r²SCAN+rVV10 gives AuZrTe₂ (Amm2) an electronic density of states at the Fermi level N(E_F) of 0.31 per eV per atom. r²SCAN+rVV10 predicts that Ba3Sr2LaTe6 (C2/m) has an electronic density of states at the Fermi level N(E_F) of 0.24 per eV per atom.